DFT results

formula  space group  lab value  functional  bulk elastic modulus [GPa]
UAgP2  I4/mmm, #139  -  DFT-PBEsol  117
La6RuRh2Ir  R3  -  DFT-r2SCAN  53
NaRhSe2  P-3m1, #164  -  DFT-PBEsol  60
wurtzite CdS  P63mc  bulk modulus 62 GPa (wurtzite, 298 K)  DFT-PBEsol  61
TaIrRhAl  I-4m2, #119  -  DFT-PBEsol  257
matlockite-type BaBrF  -  bulk modulus 38 GPa  r²SCAN+rVV10  45
CaAu2Al  R-3m, #166  -  PET-OMAD-S (machine-learned potential)  58
ScZrAg  Cmcm, #63  -  DFT-r2SCAN  86